Calculated properties

TmCuZnS3 (P-1) | r2SCAN+rVV10 | cell volume 239.4 Å³ | number of atoms in the cell 12
Ba2Th2SbAs3 (R-3m) | r2SCAN+rVV10 | cell volume (hexagonal axes, 48 atoms) 1593 Å³
BiRuO5 (P-1) | r2SCAN+rVV10 | volume of the unit cell 585.5 Å³ | number of atoms in the cell 42
CaMg3S4 (R-3m) | DFT-r2SCAN | volume of the conventional unit cell (hexagonal axes) 453.8 Å³ | number of atoms in the cell 24
cubic BAs (F-43m) | DFT-r2SCAN | volume of the unit cell 109.7 Å³ | number of atoms in the cell 8
cubic NaTaO3 (Pm-3m) | DFT-PBE | unit-cell volume 62.88 Å³ | number of formula units Z 1 | volume per atom 12.58 Å³
Ti3Ru2Ga (P4/mmm) | DFT-HSE06 | volume of the unit cell (6 atoms) 87.68 Å³ | volume per atom 14.61 Å³
KNiTe (P4/nmm) | r2SCAN+rVV10 | unit cell volume 150.8 Å³ | number of atoms in the cell 6
ZrTi2AgN (P4/mmm) | PET-OMAD-S (machine-learned potential) | cell volume V 74.63 Å³ | number of formula units Z 1
SmNi2As2 (I4/mmm) | r2SCAN+rVV10 | unit cell volume (10 atoms) 160.8 Å³ | volume per atom 16.08 Å³
BaPd2Sb2 (P4/nmm) | DFT-r2SCAN | unit-cell volume (Z = 2) 245.6 Å³
Co2NbTe6 (P63/mmc) | DFT-r2SCAN | volume of the unit cell 448.9 Å³ | number of formula units Z 2
Cu2Ga2TeS3 (C2) | DFT-HSE06 | volume of the unit cell (16 atoms) 334.7 Å³
CoPd3Se (P2_1) | DFT-r2SCAN | volume of the unit cell 152.3 Å³ | number of atoms in the cell 10
Ta4O5S5 (P-1) | DFT-PBEsol | cell volume V (14 atoms) 325.7 Å³
CaLa5 (C2/m) | DFT-PBE | volume of the conventional unit cell 454.5 Å³ | number of atoms in the cell 12